DFT results

| Compound | Space group | Functional | Total spin moment [μB per formula unit] |
|---|---|---|---|
| monoclinic In2 Se2 Te1 | Cc, No. 9 | r2SCAN+rVV10 | 0.00 |